tetragonal VMo₄Si₃ (space group I4/mcm, #140) / DFT (r2SCAN) (remark: metallic, and in good metals electrons carry most of the heat) / B/G ratio 1.87 / longitudinal speed of sound 7.43 km s⁻¹ / transverse acoustic velocity 4.15 km s⁻¹ / mean sound speed 4.62 km s⁻¹ / Debye temperature 572 K / lower limit of lattice thermal conductivity 1.5 W m-1 K-1
tetragonal Li₂TlCoO₄ (space group I4̄2m, #121) / r2SCAN+U / effective hole mass parallel to the ab plane 2.4 m₀ / hole effective mass along the c axis 8.3 m₀
C5FeO5 (space group C2/c), +1% biaxial strain in the (001) plane / DFT (LDA) (remark: doubtful) / hole conductivity effective mass (directional harmonic mean) 6.789 m₀
monoclinic Ni₂Pt₈Zn (space group C2/m, #12) / DFT (r2SCAN) / Ni 3d orbital occupancy per atom 8.7 / Ni 3d-band center vs. E_F (occupied states) -2.22 eV / Pt 5d orbital occupancy per atom 9.0 / Pt 5d-band center vs. E_F (occupied states) -3.49 eV / Zn 3d orbital occupancy per atom 10 / Zn 3d-band center vs. E_F (occupied states) -7.30 eV
tetragonal ScTiGaAl₅ (space group P4/mmm, #123) / DFT (r2SCAN) / ΔE_f -0.45 eV/atom
triclinic C₁₂H₃₀N₄O₄ (space group P1̄, #2) / r2SCAN+rVV10 / density of states effective mass for electrons 2.9 m₀ / effective density of states in the conduction band at 300 K 1.2e+20 cm^-3 / energy separation between the two lowest conduction bands 0.12 eV / m_h* 17 m₀ / m_dh* 15 m₀ / N_v at 300 K 1.4e+21 cm^-3
monoclinic FeHf₄S₈ (space group C2/m, #12) / DFT (r2SCAN) / net spin moment 0.00 μB/atom
tetragonal Ag₂InBO₄ (space group I4̄, #82) / DFT (LDA) / density of electronic states g(E) within roughly 0.2 eV on either side of the Fermi level 0.326 states/eV per atom
bilayer ReAg₂Cl₆ / r2SCAN+rVV10 / work of adhesion 0.24 J/m2 / tangential stiffness 18.6 GPa/nm / van der Waals gap (nucleus to nucleus) 2.780 Å
C8H15NO2 (space group P-1) / r2SCAN+rVV10 / elastic stiffness C44 10.1 GPa / elastic stiffness C55 6.3 GPa / elastic stiffness C66 7.2 GPa / elastic stiffness C14 4.0 GPa / elastic stiffness C15 1.4 GPa / elastic stiffness C16 -1.7 GPa
MnHf(AsO4)2 (space group I-4m2) / r2SCAN+U / avg. Bader charge (Mn) 1.64 e / avg. Bader charge (Hf) 2.82 e / avg. Bader charge (As) 2.84 e / avg. Bader charge (O) -1.27 e
pyrochlore calcium pyroantimonate, (331) facet / r2SCAN+rVV10 (remark: may be polar) / specific surface energy 1.88 J/m2
tetragonal MgCo₃In₂ (space group P4/mmm, #123) / DFT (r2SCAN) / plasma frequency 3.22 eV / Fermi-surface rms average of v_F 3.86 ×10⁵ m/s / figure of merit ρ_0λ 20.1 ×10⁻¹⁶ Ω m² / minimum plasma frequency 2.69 eV / largest principal value of ω_p 3.45 eV / resistivity–mean free path product along the best axis 17.4 ×10⁻¹⁶ Ω m²
monoclinic CsCu₂Sc₃Te₆ (space group C2/m, #12) / r2SCAN with spin–orbit coupling (remark: The undoped crystal's own electrons and holes change the coefficient by 10 μV/K or more up to 10¹⁹ per cm³ at 300 K, up to 10¹⁹ at 600 K and up to 10²⁰ at 900 K, and the second set's often at heavier doping and lower temperature too. Those values hang on the gap, and on giving electrons and holes the same relaxation time. r2SCAN usually makes a gap too narrow. HSE06 gives these bands a gap of 0.47 eV) / undoped σ/τ along the least conducting axis at 300 K 0.12 ×10¹⁸ per Ω m s / undoped σ/τ along the least conducting axis at 600 K 0.68 ×10¹⁸ per Ω m s / undoped σ/τ along the least conducting axis at 900 K 1.6 ×10¹⁸ per Ω m s
orthorhombic TaW₂MoCo₂ (space group Fmm2, #42) / DFT-PBEsol / ΔE_f -0.09 eV/atom
β-W (100)/Ta₄N₅ (001) interface / r2SCAN+rVV10 / interfacial work of separation 3.57 J/m2 / shortest distance across the interface 2.13 Å / Φ(film) − Φ(substrate) 2.50 eV
La3Au2Zn (space group P4/mmm) / DFT-PBEsol / density of electronic states g(E) within roughly 0.4 eV on either side of the Fermi level 0.917 states/eV per atom / highest Gamma-point phonon wavenumber of the calculated cell 137.4 cm⁻¹
Tl₂Pt₂O₇ pyrochlore / DFT (r2SCAN) / mean Tl Bader volume 15.3 Å^3 / mean Pt Bader volume 12.6 Å^3 / mean O Bader volume 10.9 Å^3
Y2NiZn (space group P21/m) / r2SCAN+rVV10 / ΔE_f -0.34 eV/atom
Ruddlesden-Popper Ba₃Zr₂S₇ (space group I4/mmm, #139) / r2SCAN and r2SCAN+rVV10 / static dielectric constant 49.7
monoclinic Mn₂Pt₄Cu₃ (space group C2/m, #12) / DFT (r2SCAN) / calculated band gap 0.00 eV
rhombohedral Hf₃TaTi₆Ir₂ (space group R3m, #160) / vdW-DF3-opt2 / calculated band gap 0.00 eV
monoclinic BaYb(CN₂)Cl₂ (space group Cm, #8) / DFT (r2SCAN) / energy above the hull (EAH) 84 meV atom⁻¹ / cohesion energy 5.14 eV/atom / density 4.68 g/cc / ΔH_f (incl. SOC) -1.718 eV/atom
tetragonal AgBSe₂ (space group I4̄2d, #122) / DFT (r2SCAN) / average vibrational frequency of the silver atoms 76 cm⁻¹ / average vibrational frequency of the boron atoms 506 cm⁻¹ / average vibrational frequency of the selenium atoms 172 cm⁻¹
non-crystalline SiCNH (atomic ratio Si:C:N:H = 43:21:27:9, ρ = 2.429 g/cm³) / r2SCAN+rVV10 (remark: a learned potential made the glass) / minimum thermal conductivity κ_min at 300 K from the Cahill model 1.5 W m-1 K-1 / Cahill minimum lattice thermal conductivity κ_min at high temperature 2.1 W m-1 K-1 / v_L 9.20 km s⁻¹ / v_T 5.69 km s⁻¹
Fe13Si3 (space group Pm-3m) / DFT (r2SCAN) / lowest E_f (antisite pair) -0.12 eV
monoclinic Ac₂CdN₂Br₂ (space group C2/m, #12) / r2SCAN+rVV10 / zz component of the Cd electric-field-gradient tensor in its principal axis system -39.1 ×10²¹ V/m² / (V_xx − V_yy)/V_zz at the Cd site 0.03 / zz component of the Ac electric-field-gradient tensor in its principal axis system 32.0 ×10²¹ V/m² / (V_xx − V_yy)/V_zz at the Ac site 0.65 / zz component of the N electric-field-gradient tensor in its principal axis system 4.73 ×10²¹ V/m² / (V_xx − V_yy)/V_zz at the N site 0.03
tetragonal ZnOs₂O₆ (space group P4₂/mnm, #136) / DFT (r2SCAN) / energy above the hull (EAH) 0.0 meV atom⁻¹ / cohesion energy 5.10 eV/atom / density 9.23 g/cc / ΔH_f (incl. SOC) -1.240 eV/atom
rhombohedral Ag₃SeO₃F₃ (space group R3, #146) / r2SCAN with spin–orbit coupling (remark: The undoped crystal's own electrons and holes change the coefficient by 10 μV/K or more up to 10²¹ per cm³ at 300 K, up to 10²¹ at 600 K and up to 10²¹ at 900 K, and the second set's often at heavier doping and lower temperature too. Those values, of which some even have their sign reversed, hang on the overlap, and on giving electrons and holes the same relaxation time. r2SCAN can close a real gap. HSE06 gives these bands a gap of 0.95 eV; The holes are so heavy that they may hop rather than move in bands, which the calculation assumes) / undoped thermopower at 300 K with ∇T along a -19 μV K⁻¹ / undoped thermopower at 600 K with ∇T along a -45 μV K⁻¹ / undoped thermopower at 900 K with ∇T along a -61 μV K⁻¹ / S_c (undoped, 300 K) -70 μV K⁻¹ / S_c (undoped, 600 K) -88 μV K⁻¹ / S_c (undoped, 900 K) -97 μV K⁻¹
hexagonal TiNbB₄ (space group P6/mmm, #191) / DFT (r2SCAN) / Drude plasma frequency calculated with r2SCAN 6.52 eV / 300 K resistivity of 8-nm-wide square nanowires calculated with the r²SCAN functional 16.6 uOhm cm / phonon-limited resistivity at 77 K from the Ziman formula (r2SCAN) 0.29 uOhm cm / τ_Drude (300 K, r2SCAN) 17.7 fs / temperature coefficient of the phonon-limited resistivity at 300 K in r2SCAN 0.506 % per K / maximum-to-minimum directional resistivity ratio from the r²SCAN functional 1.06
SrGe4Se2S3 (space group Immm) / DFT (r2SCAN) / ΔE_f -0.53 eV/atom
monoclinic Sr₃SiCl₂ (space group C2/m, #12), Se on the Cl site (Se_{Cl}), 1 in 10 / hybrid DFT (HSE06) / substitution energy E_sub -0.02 eV